First-principles data

Within r2SCAN meta-GGA, LiAsWO₆ in Imma is found to have a unit cell volume of 474.8 Å³ and a number of formula units Z of 4.

GaSc₂N₃ in Imm2 was studied in PET-MAD-S 1.6 (machine-learned potential), where its cell volume V equals 160.8 Å³ and its number of formula units Z equals 2.

Within PET-OMat-S+D3(BJ) (machine-learned potential), SnH₄ (stannane) in Pban is found to have a unit cell volume of 150.9 Å³ and a number of formula units Z of 2.

Within PBE+D3(BJ), Sn₂S₃Se in P3m1 (remark: doubtful: it relaxed to a cell whose proportions differ from the given one's by over 8%) is found to have a conventional cell volume of 134.0 Å³, a number of formula units Z of 1 and a volume per atom of 22.34 Å³.

Mn₈Rh in I4/mmm was studied in r2SCAN meta-GGA, where its unit-cell volume equals 258.1 Å³ and its number of formula units Z equals 2.

Pd4Pt4Zn3 in Cm was studied in r2SCAN meta-GGA, where its unit cell volume (22 atoms) equals 323.8 Å³.

YCu2ScTe2Se2 in P3m1 was studied in HSE06 hybrid DFT, where its conventional cell volume equals 200.9 Å³ and its number of atoms in the cell equals 8.

LaScZrPt2 in F222 was studied in DFT (PBEsol), where its volume of the conventional unit cell (20 atoms) equals 449.8 Å³.

Within DFT (PBE), Mo₂SiP in P6̄m2 is found to have a cell volume V of 58.97 Å³ and a number of formula units Z of 1.

ZrBeB in P6₃/mmc was studied in r2SCAN meta-GGA, where its cell volume V equals 70.32 Å³, its number of atoms in the cell equals 6 and its volume per atom equals 11.72 Å³.

Within r2SCAN+rVV10, Ra₂SrN₂ in P3̄m1 is found to have a volume of the conventional unit cell of 134.2 Å³, a number of formula units Z of 1 and a volume per atom of 26.85 Å³.

Within DFT (PBEsol), Ba2ScAs2 in Ibam is found to have a volume of the unit cell of 626.0 Å³ and a number of atoms in the cell of 20.

Within MACE-MPA-0 (machine-learned potential), ScMnSi in P4/nmm is found to have a unit-cell volume of 96.81 Å³, a number of formula units Z of 2 and a volume per atom of 16.14 Å³.

RbBeAs in P6₃/mmc was studied in r2SCAN+rVV10, where its volume of the unit cell (Z = 2) equals 144.5 Å³ and its volume per atom equals 24.08 Å³.

Within PET-OMat-S (machine-learned potential), NiAuIn₂ in R3m is found to have a unit cell volume (hexagonal axes) of 241.6 Å³ and a number of atoms in the cell of 12.

Within r2SCAN meta-GGA, K₂BaYSe₃I in P2₁/m is found to have a volume of the unit cell of 553.0 Å³ and a number of atoms in the cell of 16.

MnP-type palladium monosilicide in Pnma was studied in DFT (PBE), where its volume of the unit cell equals 120.8 Å³ and its number of atoms in the cell equals 8.

AgGa₂SbTe₂ in I4̄m2 was studied in DFT (PBEsol), where its volume of the conventional unit cell (12 atoms) equals 354.4 Å³.

Ba2AsH in P4/nmm was studied in PET-OMat-S (machine-learned potential), where its unit cell volume (Z = 2) equals 237.0 Å³ and its volume per atom equals 29.62 Å³.

LiS (lithium disulfide) in P6̄m2 was studied in HSE06 hybrid DFT, where its volume of the conventional unit cell (4 atoms) equals 67.48 Å³.

Within MACE-MPA-0 (machine-learned potential), Zr₅TiO₆ in P6̄ is found to have a unit cell volume (Z = 1) of 151.4 Å³.

MgHfO3 in I4/mcm was studied in SevenNet-0 (machine-learned potential), where its unit cell volume (Z = 4) equals 250.0 Å³.

Within r2SCAN meta-GGA, MgSn₂ZnO₄ in Cmmm is found to have a cell volume V of 219.3 Å³ and a number of atoms in the cell of 16.

Within MACE-MPA-0 (machine-learned potential), SrCu₂Se₄ in I4₁/a is found to have a unit cell volume of 701.1 Å³ and a number of atoms in the cell of 28.

Within DFT (PBEsol), ZnHgAs₄ in F222 is found to have a volume of the unit cell of 552.4 Å³ and a number of atoms in the cell of 24.

SrCa₂Sb₂ in Pnma was studied in r2SCAN meta-GGA, where its unit cell volume (20 atoms) equals 687.0 Å³.

TaRuPtPd in Pmmm was studied in r2SCAN meta-GGA, where its cell volume V (Z = 1) equals 60.00 Å³.

Rb₂NaZn₃P₃ in P6̄2m was studied in rev-vdW-DF2, where its unit cell volume (Z = 1) equals 220.8 Å³.

Within DFT-LDA, In₄Al₂AsSb₅ in P3m1 is found to have a unit cell volume of 370.6 Å³ and a number of atoms in the cell of 12.

Ti3SeO5 in P31m was studied in DFT-LDA, where its volume of the unit cell equals 127.2 Å³ and its number of atoms in the cell equals 9.

Heusler MnPd₂Ge was studied in MACE-MPA-0 (machine-learned potential), where its unit cell volume (16 atoms) equals 243.1 Å³.

FeSi-type PdAl was studied in TM, where its cell volume V equals 114.1 Å³ and its number of formula units Z equals 4.